Simulation summary

Calculations on NaVN2 (Pna21) with GGA-PBE yield a density of 3.04 g/cm³ and an atomization energy per atom of 4.99 eV/atom. With r²SCAN, we obtain for CsK2BN2 (I4/mmm) a density of 3.28 g/cm³, an energy above the lowest-energy combination of other phases of -15 meV per atom and an atomization energy per atom of 3.59 eV/atom.